First-principles data

We ran PET-OMat-S (machine-learned potential) on Ge2Ni3 (space group P-6m2) and found that its unit cell volume is 65.82 Å³, its number of formula units Z is 1 and its volume per atom is 13.16 Å³. When Dy2Ni4Si4Tm (space group Immm) is calculated with DFT-PBE, the unit cell volume is 348.9 Å³ and the number of formula units Z is 2. We ran DFT-HSE06 on In8S3Se (space group Cm) and found that its unit cell volume is 611.1 Å³ and its number of atoms in the cell is 24. We ran SG4 on Pb3Hg5S7Se (space group P3m1) and found that its unit cell volume is 462.4 Å³ and its number of formula units Z is 1. We ran DFT-HSE06 on strontium aluminum tantalate (Sr2AlTaO6) (space group P63mc) and found that its unit cell volume (20 atoms) is 253.4 Å³. When BiNiO21Pb6Si6Tl (space group R32) is calculated with DFT-r2SCAN, the unit cell volume (hexagonal axes, Z = 6) is 3173 Å³. We ran DFT-r2SCAN on BBe3O6Sc (space group R3) and found that its unit cell volume (hexagonal axes, 33 atoms) is 287.8 Å³. When Ba2CaS4Sr (space group P2/m) is calculated with DFT-r2SCAN, the unit cell volume is 232.9 Å³ and the number of atoms in the cell is 8.